compound & space group & case & theory & theoretical band-gap energy [eV] \\
\hline
(100)-oriented Hg$_3$Zn$_2$Te$_5$ surface & C2 & thickness t = 5.0 Å & DFT-HSE06 & 2.52 \\
MgCr$_3$(SO$_4$)$_3$(SeO$_4$)$_3$ & P1 & - & DFT-HSE06 & 1.46 \\